Calculated properties

When PtSnTiTe6 (Cm, no. 8) is calculated with r²SCAN+rVV10, the conventional cell volume (Z = 2) is 526.9 Å³.

We ran r²SCAN+rVV10 on Ge4SbAs7 (Pmc2_1, no. 26) and found that its conventional cell volume is 590.6 Å³, its number of formula units Z is 2 and its volume per atom is 24.61 Å³.